Computed values

r²SCAN gives C15 LaRh₂ a minimum plasma energy ħω_p over all directions of 3.69 eV, a largest plasma energy ħω_p along any direction of 3.69 eV, a Fermi velocity (RMS average) of 4.83 10⁵ m/s, a ρλ figure of merit of 17.9 10⁻¹⁶ Ω m², a product of bulk resistivity and mean free path along the most favourable axis of 17.9 10⁻¹⁶ Ω m² and a ρλ along the worst axis of 17.9 10⁻¹⁶ Ω m². r²SCAN gives Rh3TiTe6 [P-31c] a minimum plasma energy ħω_p over all directions of 1.79 eV, a largest plasma energy ħω_p along any direction of 2.05 eV, a Fermi velocity (RMS average) of 2.72 10⁵ m/s, a ρλ figure of merit of 46.6 10⁻¹⁶ Ω m², a product of bulk resistivity and mean free path along the most favourable axis of 35.8 10⁻¹⁶ Ω m² and a ρλ along the worst axis of 54.8 10⁻¹⁶ Ω m².